{"formula": "P₂Se₃ (diphosphorus triselenide)", "sg": "C2/m, #12", "xc": "r2SCAN+D3(BJ)", "unit cell volume (20 atoms) [Å³]": 450.9}
{"formula": "Ge₂SiSn", "sg": "Pmm2, #25", "xc": "PET-OMat-S (machine-learned potential)", "unit cell volume [Å³]": 103.5, "number of formula units Z": 1}
{"formula": "F₄K₂OTe", "sg": "C2/c, #15", "xc": "r²SCAN", "unit cell volume [Å³]": 567.0, "number of atoms in the cell": 32}
{"formula": "GeTe₂ (germanium ditelluride)", "sg": "P3̄m1, #164", "xc": "r2SCAN+rVV10", "unit cell volume [Å³]": 81.42, "number of formula units Z": 1, "volume per atom [Å³]": 27.14}
{"formula": "AuCu₅Pd₄", "sg": "P4/mmm, #123", "xc": "r²SCAN", "unit cell volume (10 atoms) [Å³]": 134.6}
{"formula": "LuSnZr", "sg": "Pnma, #62", "xc": "r²SCAN", "unit cell volume [Å³]": 303.4, "number of formula units Z": 4}
{"formula": "GeSc₂Se₂Te₂", "sg": "I4̄m2, #119", "xc": "r²SCAN", "unit cell volume [Å³]": 372.5, "number of formula units Z": 2, "volume per atom [Å³]": 26.60}
{"formula": "L12 yttrium trialuminide", "xc": "PBEsol", "unit cell volume (Z = 1) [Å³]": 75.23}
{"formula": "Sr3Ni4Sn4", "sg": "I-43m", "xc": "r²SCAN", "unit cell volume [Å³]": 492.8, "number of atoms in the cell": 22}
{"formula": "In2SbAs", "sg": "P-4m2", "xc": "PBEsol", "unit cell volume [Å³]": 124.4, "number of formula units Z": 1}
{"formula": "NaCl-type copper(I) chloride", "xc": "r²SCAN", "unit cell volume (Z = 4) [Å³]": 131.2}
{"formula": "Ga₂InP₃", "sg": "Imm2, #44", "xc": "GFN1-xTB (tight binding)", "unit cell volume (12 atoms) [Å³]": 280.6, "volume per atom [Å³]": 23.38}